First-principles data

r²SCAN+rVV10 run on monoclinic Fr3BAsP in Cc finished: mean atoms-in-molecules (AIM) basin volume for Fr = 44.6 Å3, mean atoms-in-molecules (AIM) basin volume for B = 17.1 Å3, mean atoms-in-molecules (AIM) basin volume for As = 43.6 Å3, mean atoms-in-molecules (AIM) basin volume for P = 39.0 Å3
r2SCAN meta-GGA run on orthorhombic Ti2Bi3Sb in Fmm2 finished: magnitude of the Sb quadrupole coupling constant = 245 MHz, highest pure quadrupole resonance frequency of antimony = 68.2 MHz
RPA@PBEsol run on monoclinic Co2NiFe3 in C2/m (remark: doubtful: it includes the strain energy of another functional's geometry) finished: ΔH_mix relative to NiFe (P4/mmm) and CoFe (P4/mmm) = 60.86 meV per atom
HSE06 hybrid DFT run on C5H11CuN3O3 in P-1 finished: magnitude of the largest Cu magnetic moment within atomic spheres = 0.72 μB
r²SCAN+rVV10 run on Fm-3m TiN(100) on Fm-3m KI(100) finished: shortest interatomic distance across the interface = 3.25 Å, interfacial dipole energy = 0.359 eV
r²SCAN+U+rVV10 run on monoclinic WCl5 (tungsten(V) chloride) in C2/m finished: valence band edge splitting ΔEv between spin channels = 1.00 eV, E_CBM(opposite spin) − E_CBM = 0.59 eV
r2SCAN meta-GGA run on cubic Mg2AuAg in Fm-3m (remark: without LO-TO splitting) finished: highest-frequency Γ mode without LO–TO splitting = 256 1/cm
r2SCAN meta-GGA run on tetragonal KCo2Se2 in I4/mmm finished: effective mass of conduction electrons within the a–b plane = 5.3 m_e, me* along c = 30 m_e